DFT results

At the DFT-PBE level, O3 Rb4 Zn1 (C2/c, No. 15) shows a unit cell volume (Z = 4) of 771.5 Å³.

At the DFT-r2SCAN level, Cd2 P1 Ti6 (P-62m, No. 189) shows a cell volume (Z = 1) of 156.4 Å³ and a volume per atom of 17.37 Å³.

According to MACE-MPA-0 (machine-learned potential), C1 N1 Ti2 (Pmm2, No. 25) has a cell volume V (12 atoms) of 117.9 Å³.

At the DFT-PBEsol level, Ge2 Hf1 O8 Zr1 (Pmm2, No. 25) shows a volume of the conventional unit cell of 125.7 Å³ and a number of atoms in the cell of 12.

At the SevenNet-l3i5 (machine-learned potential) level, SiPb (I-4m2) shows a cell volume V of 102.3 Å³ and a number of atoms in the cell of 4.

According to DFT-r2SCAN, Hf1 S4 Si1 (I41/amd, No. 141) has a cell volume V (24 atoms) of 500.9 Å³.

At the DFT-PBE level, Al1 Br4 Cl2 Cs2 In1 (I4/mmm, No. 139) shows a cell volume of 712.9 Å³ and a number of formula units Z of 2.

According to DFT-PBEsol, rock salt LaSe has a unit-cell volume of 218.2 Å³ and a number of formula units Z of 4.

According to DFT-r2SCAN, B1 Cu1 Ni3 Sc1 (P6/mmm, No. 191) has a volume of the unit cell (Z = 2) of 140.2 Å³ and a volume per atom of 11.68 Å³.

According to PET-OMAD-S (machine-learned potential), Cu3 K3 P2 (R-3m, No. 166) has a cell volume (hexagonal axes, Z = 3) of 538.2 Å³ and a volume per atom of 22.42 Å³.

At the PET-OMat-S (machine-learned potential) level, SnSiGe2 (Cm) shows a unit-cell volume of 613.0 Å³, a number of atoms in the cell of 24 and a volume per atom of 25.54 Å³.

According to MACE-MPA-0 (machine-learned potential), P1 Ru1 Sr1 (P4/nmm, No. 129) has a unit cell volume (6 atoms) of 146.3 Å³.

According to DFT-r2SCAN, Cu2 Si3 Y2 (Cmcm, No. 63) has a cell volume V (Z = 4) of 491.4 Å³ and a volume per atom of 17.55 Å³.

According to DFT-PBEsol, Co1 Ni1 Si4 Ta2 (Pm, No. 6) has a conventional cell volume of 103.2 Å³ and a number of atoms in the cell of 8.

According to rMS-RPBEl, C1 Li1 Ti2 (R3m, No. 160) has a volume of the unit cell (hexagonal axes) of 186.7 Å³, a number of atoms in the cell of 12 and a volume per atom of 15.56 Å³.

According to DFT-r2SCAN, Cd1 Mg1 Se3 Te1 Zn2 (Cm, No. 8) has a unit cell volume of 424.7 Å³ and a number of formula units Z of 2.